| Formula | Symmetry | Method | Result |
|---|---|---|---|
| YVO4 | I41/amd | DFT (PBEsol) | volume of the unit cell 315.6 Å³; number of formula units Z 4 |
| Sc2CoGa | #123 | DFT (PBEsol) | volume of the unit cell (4 atoms) 65.92 Å³ |
| Ni8Pt8B | #139 | DFT (r2SCAN) | volume of the unit cell 432.8 Å³; number of formula units Z 2 |
| Cr5B | Pmmm | DFT (r2SCAN) | volume of the unit cell (Z = 4) 275.5 Å³ |
| Ac2NbVO6 | R-3 | r²SCAN+U | volume of the unit cell (hexagonal axes) 405.9 Å³; number of atoms in the cell 30 |
| CoPt3Ni2Si3 | #119 | DFT (PBEsol) | volume of the unit cell (18 atoms) 255.1 Å³ |
| Na2Li4Br3Cl3 | Cm | DFT (r2SCAN) | volume of the unit cell (Z = 2) 604.6 Å³ |
| Cs2SrMg2S4 | #12 | SevenNet-l3i5 (machine-learned potential) | volume of the unit cell (18 atoms) 553.2 Å³ |
| Sc4S5 | #87 | DFT (r2SCAN) | volume of the unit cell 348.1 Å³; number of atoms in the cell 18 |
| MnPb3S2Te2 | #166 | DFT (r2SCAN) | volume of the unit cell (hexagonal axes, Z = 3) 670.8 Å³ |
| TiC | #194 | DFT (PBEsol) | volume of the unit cell 47.28 Å³; number of formula units Z 2 |
| Ba2RuHgO6 | #225 | MACE-MPA-0 (machine-learned potential) | volume of the unit cell 615.4 Å³; number of atoms in the cell 40 |